Simulation summary

derived from Berry phases for the Born charges (r2SCAN+U) gives Ag2MnV2O7 (space group P-421m) a maximum principal value of the vanadium Born effective charge tensor of 4.54 e.